First-principles data

## BeMg2TeSeS in Cm
PET-OMAD-S (machine-learned potential) results
unit cell volume (24 atoms): 566.4 Å³

## Ta$_{3}$Zr$_{2}$Si$_{4}$ in P2$_{1}$/c
DFT-PBEsol results
unit cell volume (Z = 2): 292.5 Å³

## AgMg$_{2}$ in I4/mmm
DFT (r2SCAN) results
unit cell volume: 116.0 Å³
number of formula units Z: 2

## TiZr$_{2}$HfO$_{8}$ in Cmm2
MACE-MPA-0 (machine-learned potential) results
unit cell volume (24 atoms): 300.2 Å³

## simple cubic elemental tin
vdW-DF2 results
unit cell volume (1 atom): 34.51 Å³

## Na$_{2}$Cs$_{2}$SeTe in P4mm
SCAN results
unit cell volume: 220.8 Å³
number of atoms in the cell: 6

## ZnBeGe$_{2}$As$_{4}$ in I$\bar{4}$
PET-MAD-S 1.6+D3(BJ) (machine-learned potential) results
unit cell volume (16 atoms): 333.8 Å³
volume per atom: 20.86 Å³

## Rb2Li3CuSeS2 in C2/m
rev-vdW-DF2 results
unit cell volume: 749.9 Å³
number of formula units Z: 4

## full-Heusler AlCo$_{2}$Mn
PET-OMat-S (machine-learned potential) results
unit cell volume: 183.7 Å³
number of formula units Z: 4
volume per atom: 11.48 Å³

## CaScTcH6 in F-43m
DFT (r2SCAN) results
unit cell volume (36 atoms): 331.6 Å³

## CdK$_{4}$As$_{2}$ in R$\bar{3}$m
DFT (r2SCAN) results
unit cell volume (hexagonal axes): 805.8 Å³
number of atoms in the cell: 21

## ScNbO$_{4}$ (scandium orthoniobate) in P$\bar{4}$m2
DFT-PBE results
unit cell volume: 65.09 Å³
number of atoms in the cell: 6
volume per atom: 10.85 Å³

## W in Im-3m
DFT (LDA) results
unit cell volume: 30.81 Å³
number of atoms in the cell: 2

## FrCs$_3$I$_4$ in Cmmm, no. 65
DFT-PBEsol results
unit cell volume (16 atoms): 904.1 Å³

## Ga2AlN3 in P3m1
PET-OMat-S (machine-learned potential) results
unit cell volume: 136.5 Å³
number of formula units Z: 2

## NbTa$_{2}$AsN$_{2}$ in Amm2
PET-OMAD-S (machine-learned potential) results
unit cell volume: 153.4 Å³
number of atoms in the cell: 12

## Cr$_{2}$CoSr$_{2}$O$_{6}$ in I4/mmm
PBE+U results
unit cell volume (22 atoms): 284.5 Å³

## OsRe$_{2}$Ti in Cmcm
DFT (r2SCAN) results
unit cell volume (16 atoms): 239.4 Å³
volume per atom: 14.96 Å³

## MgSi$_{4}$B$_{2}$ in Cmcm
DFT-PBE results
unit cell volume: 402.1 Å³
number of atoms in the cell: 28

## Cr$_{2}$OF$_{3}$ in C2/c
r2SCAN+U results
unit cell volume (Z = 4): 278.6 Å³

## GaAlNa$_{2}$SSe$_{3}$ in P1
hybrid DFT (HSE06) results
unit cell volume (8 atoms): 204.8 Å³
volume per atom: 25.60 Å³

## Au$_{2}$PtSr$_{2}$ in C2/m
DFT (r2SCAN) results
unit cell volume: 533.0 Å³
number of formula units Z: 4

## rutile-type chromium(IV) oxide
DFT (LDA) results
unit cell volume (Z = 2): 54.12 Å³

## Zn$_{2}$MgS$_{3}$ in Imm2
AM05 results
unit cell volume: 245.8 Å³
number of atoms in the cell: 12
volume per atom: 20.48 Å³

## ClF$_{3}$ (chlorine trifluoride) in Cmc2$_{1}$
rev-vdW-DF2 results
remark: doubtful
unit cell volume: 243.3 Å³
number of atoms in the cell: 16

## Ga$_{4}$Cu$_{3}$NiCa$_{2}$ in P$\bar{4}$m2
DFT (r2SCAN) results
unit cell volume (Z = 1): 171.0 Å³

## Mo$_{2}$SnSe$_{8}$ in P$\bar{3}$m1
r2SCAN+D3(BJ) results
unit cell volume: 310.4 Å³
number of atoms in the cell: 11
volume per atom: 28.22 Å³

## Ga$_{2}$Li$_{2}$SeTe$_{3}$ in C2
DFT-PBEsol results
unit cell volume: 441.6 Å³
number of atoms in the cell: 16

## cubic yttrium sesquioxide in Ia$\bar{3}$
r2SCAN+D3(BJ) results
unit cell volume: 1185 Å³
number of formula units Z: 16

## SnPbSr$_{2}$O$_{6}$ in I4/m
DFT (LDA) results
unit cell volume: 275.1 Å³
number of formula units Z: 2

## AlGaSb$_{2}$ in P3m1
PET-MAD-S 1.6 (machine-learned potential) results
unit cell volume: 116.9 Å³
number of formula units Z: 1

## GaCd$_{2}$NaO$_{4}$ in I$\bar{4}$2m
DFT-PBEsol results
unit cell volume: 233.8 Å³
number of atoms in the cell: 16